Crystal, Space group, Theory, Cell volume per atom [Å^3/atom]
NiAs-type MgSe, P63/mmc, PET-OMAD-S+D3(BJ) (machine-learned potential), 19.5
Rb2LiRhBr6, Fm-3m, r2SCAN+rVV10, 28.0